Calculated properties

Task: estimate the r2SCAN+rVV10 with HSE06 band edges result for hexagonal Co(10-11) on top of BeF2(10-10) (remark: this method failed a lab check: a barrier's change between two metals on one substrate).
Answer: Schottky barrier to the conduction band 3.93 eV and Schottky barrier to the valence band 7.13 eV

Task: estimate the r2SCAN with HSE06 band edges result for Si(001) with a Zr5Ge3 overlayer.
Answer: Schottky barrier to the conduction band 0.37 eV and Schottky barrier to the valence band 0.75 eV

Experimentally, Cu on SiO2 (amorphous) has a Schottky barrier for electrons of 3.8 eV (typical value).
Q: What does r2SCAN+rVV10 with HSE06 band edges give for a Cu(111) coating on SiO2(001) (α-cristobalite type)?
A: The Schottky barrier to the conduction band is 3.47 eV.

Task: estimate the r2SCAN with HSE06 band edges result for 6H-SiC(000-1) with a RhGe overlayer (remark: this method failed its lab check).
Answer: Schottky barrier to the conduction band 0.91 eV and Schottky barrier to the valence band 2.00 eV